Simulation summary

Q: What does r2SCAN give for HfZr3C4 (Pm-3m) (on the lattice of HfNb3C4)?
A: The dimensionless electron–phonon coupling λ_el-ph is 0.144 and the electronic MFP λ_e (T = 300 K) is 32.92 nm.